Computed values

[r2SCAN meta-GGA] monoclinic Ru₄NiAl₅ in C2/m, monoclinic, -1.5% uniaxial strain along [010]: length of lattice vector a = 12.63 Å, cell parameter along the b axis = 4.125 Å, c-axis lattice parameter = 5.141 Å, crystal density = 7.711 g/cc, mean nearest-neighbour distance = 2.529 Å, minimum distance from Al to its nearest neighbors = 2.509 Å